* Zr3Nd2N3 (P3m1): DFT (r2SCAN) unit-cell volume (Z = 1) 138.5 Å³, volume per atom 17.31 Å³